First-principles data

Calculations on Mg5Pd (space group P4/mmm) with r²SCAN yield a main component V_zz of the EFG tensor at Pd of 2.11 ×10²¹ V/m², an asymmetry parameter η of the Pd EFG tensor of 0.00, a magnitude of the Pd quadrupole coupling constant of 33.7 MHz and a highest pure quadrupole resonance frequency of palladium of 10.1 MHz.
Calculations on sodium uranium oxide (Na2UO4) (space group Cmmm) with r²SCAN yield a main component V_zz of the EFG tensor at Na of -0.75 ×10²¹ V/m², an asymmetry parameter η of the Na EFG tensor of 0.98, a magnitude of the Na quadrupole coupling constant of 1.88 MHz, a highest pure quadrupole resonance frequency of sodium of 1.08 MHz, a main component V_zz of the EFG tensor at U of -85.4 ×10²¹ V/m² and an asymmetry parameter η of the U EFG tensor of 0.15.
Calculations on thallium lead plutonium bromide (TlPb2PuBr8) (space group P2/m) with r2SCAN+U yield a main component V_zz of the EFG tensor at Tl of 3.92 ×10²¹ V/m², an asymmetry parameter η of the Tl EFG tensor of 0.77, a main component V_zz of the EFG tensor at Pb of -8.65 ×10²¹ V/m² and an asymmetry parameter η of the Pb EFG tensor of 0.48.
Calculations on intermetallic Ag2ZnGa6 (space group C2/m) with r²SCAN yield a main component V_zz of the EFG tensor at Ag of 3.63 ×10²¹ V/m², an asymmetry parameter η of the Ag EFG tensor of 0.02, a main component V_zz of the EFG tensor at Zn of 1.82 ×10²¹ V/m², an asymmetry parameter η of the Zn EFG tensor of 0.79, a magnitude of the Zn quadrupole coupling constant of 5.38 MHz and a highest pure quadrupole resonance frequency of zinc of 1.47 MHz.
Calculations on potassium lithium cobalt chloride (KLiCoCl4) (space group P2_1/m) with r2SCAN+U+rVV10 yield a main component V_zz of the EFG tensor at K of -1.24 ×10²¹ V/m², an asymmetry parameter η of the K EFG tensor of 0.16, a magnitude of the K quadrupole coupling constant of 1.80 MHz, a highest pure quadrupole resonance frequency of potassium of 0.904 MHz, a main component V_zz of the EFG tensor at Li of -0.084 ×10²¹ V/m² and an asymmetry parameter η of the Li EFG tensor of 0.51.
With r²SCAN, we obtain for Cs2LiH3 (space group Cmcm) a main component V_zz of the EFG tensor at Cs of 6.66 ×10²¹ V/m², an asymmetry parameter η of the Cs EFG tensor of 0.19, a magnitude of the Cs quadrupole coupling constant of 0.552 MHz, a highest pure quadrupole resonance frequency of cesium of 0.118 MHz, a main component V_zz of the EFG tensor at Li of -0.116 ×10²¹ V/m² and an asymmetry parameter η of the Li EFG tensor of 0.64.
Calculations on Fr2TaPo3O12 (space group R-3m) with r²SCAN yield a main component V_zz of the EFG tensor at Po of -13.3 ×10²¹ V/m² and an asymmetry parameter η of the Po EFG tensor of 0.50.
Calculations on barium manganese tin fluoride (BaMnSn2F8) (space group P-1) with r2SCAN+U+rVV10 yield a main component V_zz of the EFG tensor at Ba of -7.09 ×10²¹ V/m², an asymmetry parameter η of the Ba EFG tensor of 0.48, a magnitude of the Ba quadrupole coupling constant of 40.5 MHz, a highest pure quadrupole resonance frequency of barium of 21.0 MHz, a main component V_zz of the EFG tensor at Mn of 7.85 ×10²¹ V/m² and an asymmetry parameter η of the Mn EFG tensor of 0.24.
With r²SCAN, we obtain for intermetallic ZrPdPtZn (space group I-4m2) a main component V_zz of the EFG tensor at Zr of -0.28 ×10²¹ V/m², an asymmetry parameter η of the Zr EFG tensor of 0.00, a magnitude of the Zr quadrupole coupling constant of 1.19 MHz, a highest pure quadrupole resonance frequency of zirconium of 0.357 MHz, a main component V_zz of the EFG tensor at Pd of -2.19 ×10²¹ V/m² and an asymmetry parameter η of the Pd EFG tensor of 0.00.
Calculations on Zr8MnGa2 (space group Immm) with r²SCAN yield a main component V_zz of the EFG tensor at Mn of 5.34 ×10²¹ V/m², an asymmetry parameter η of the Mn EFG tensor of 0.02, a magnitude of the Mn quadrupole coupling constant of 42.6 MHz, a highest pure quadrupole resonance frequency of manganese of 12.8 MHz, a main component V_zz of the EFG tensor at Ga of 2.39 ×10²¹ V/m² and an asymmetry parameter η of the Ga EFG tensor of 0.72.
With r²SCAN, we obtain for intermetallic NbFe2Ir (space group P4/mmm) a main component V_zz of the EFG tensor at Nb of 0.65 ×10²¹ V/m², an asymmetry parameter η of the Nb EFG tensor of 0.00, a magnitude of the Nb quadrupole coupling constant of 5.07 MHz, a highest pure quadrupole resonance frequency of niobium of 0.844 MHz and a main component V_zz of the EFG tensor at Fe of 4.90 ×10²¹ V/m².
Calculations on C30H32N6O2 (space group P-1) with r2SCAN+rVV10 yield a main component V_zz of the EFG tensor at O of 17.5 ×10²¹ V/m², an asymmetry parameter η of the O EFG tensor of 0.66, a magnitude of the O quadrupole coupling constant of 10.8 MHz and a highest pure quadrupole resonance frequency of oxygen of 3.03 MHz.
Calculations on sodium plutonium zirconium telluride (Na2PuZrTe4) (space group P2/m) with r2SCAN+rVV10 yield a main component V_zz of the EFG tensor at Zr of -2.68 ×10²¹ V/m², an asymmetry parameter η of the Zr EFG tensor of 0.33, a magnitude of the Zr quadrupole coupling constant of 11.4 MHz and a highest pure quadrupole resonance frequency of zirconium of 3.36 MHz.
With r²SCAN, we obtain for intermetallic Ba2LaCu6 (space group P6/mmm) a main component V_zz of the EFG tensor at Ba of -1.06 ×10²¹ V/m², an asymmetry parameter η of the Ba EFG tensor of 0.00, a magnitude of the Ba quadrupole coupling constant of 6.04 MHz, a highest pure quadrupole resonance frequency of barium of 3.02 MHz, a main component V_zz of the EFG tensor at La of -8.17 ×10²¹ V/m² and an asymmetry parameter η of the La EFG tensor of 0.00.
With r²SCAN, we obtain for strontium lanthanum platinum oxide (Sr2LaPtO6) (space group Fm-3m) a main component V_zz of the EFG tensor at Sr of 0.00 ×10²¹ V/m², a main component V_zz of the EFG tensor at La of 0.00 ×10²¹ V/m², a main component V_zz of the EFG tensor at Pt of 0.00 ×10²¹ V/m², a main component V_zz of the EFG tensor at O of 7.72 ×10²¹ V/m², an asymmetry parameter η of the O EFG tensor of 0.00 and a magnitude of the O quadrupole coupling constant of 4.78 MHz.
With r²SCAN, we obtain for Ta5NbC4 (space group C2/m) a main component V_zz of the EFG tensor at Nb of -0.90 ×10²¹ V/m², an asymmetry parameter η of the Nb EFG tensor of 0.28, a magnitude of the Nb quadrupole coupling constant of 6.93 MHz and a highest pure quadrupole resonance frequency of niobium of 1.15 MHz.